First-principles data

With r2SCAN+rVV10, we obtain for MnIr (112) (P4/mmm) on InSb (110) (F$\bar{4}$3m) (remark: this method failed a lab check: work of separation) an interface separation energy of 2.49 J/m2. Calculations on CdS (0001)B (P6$_3$mc) on Ga$_2$O$_3$ (0001) (R$\bar{3}$c), coincidence cell 2 with r2SCAN+rVV10 yield an interface separation energy of 1.00 J/m2, a shortest interatomic distance across the interface of 2.18 Å and an interface dipole of -1.14 eV. Calculations on BiOBr (001) (P4/nmm) on Si (100) (Fd$\bar{3}$m) with r2SCAN+rVV10 yield an interface separation energy of 0.223 J/m2, a shortest interatomic distance across the interface of 3.00 Å and an interface dipole of -0.915 eV. With r2SCAN+rVV10, we obtain for the V (110)–ZrO$_2$ (210) (polar orthorhombic hafnia structure) interface (remark: this method failed a lab check: a work of adhesion's change between two substrates) a work of interfacial separation per unit area of 2.17 J/m2, a work of adhesion W$_{ad}$ (at most 2γ_metal) of 2.17 J/m2 and a Young–Dupré contact angle of 105 degrees.